Computed values

crystal & space group & method & result \\
\hline
cubic Cl8 Fr6 Ra1 & Fm-3m & r²SCAN+rVV10 & mean Bader basin volume (Fr) 44.8 Å³; mean Bader basin volume (Ra) 32.0 Å³; mean Bader basin volume (Cl) 39.2 Å³ \\
monoclinic Ca1 N6 Y3 Zr2 & C2/m & r2SCAN & mean Bader basin volume (Ca) 11.1 Å³; mean Bader basin volume (Y) 12.9 Å³; mean Bader basin volume (Zr) 11.6 Å³; mean Bader basin volume (N) 15.1 Å³ \\
hexagonal Nb1 Ni6 Ti1 & P-6m2 & r2SCAN & mean Bader basin volume (Ti) 9.0 Å³; mean Bader basin volume (Nb) 12.2 Å³; mean Bader basin volume (Ni) 12.1 Å³ \\
triclinic Ca1 Na1 O9 P3 & P-1 & r2SCAN & mean Bader basin volume (Na) 8.4 Å³; mean Bader basin volume (Ca) 11.8 Å³; mean Bader basin volume (P) 2.9 Å³; mean Bader basin volume (O) 16.1 Å³ \\